Within r2SCAN meta-GGA, Ag4Sb in I4/m is found to have an energy above hull of 54 meV/atom, a cohesive energy of 2.75 eV/atom, a states at Fermi level of 0.29 per eV per atom, an unenhanced Sommerfeld coefficient of 3.45 mJ/(mol K²), a density of 9.67 g/cm³ and a formation energy with spin-orbit coupling of 0.055 eV/atom.